Simulation summary

compound & symmetry & theory & cell volume per atom [Å^3/atom] \\
\hline
CeRhSi2 & Cmcm & r2SCAN+rVV10 & 18.2 \\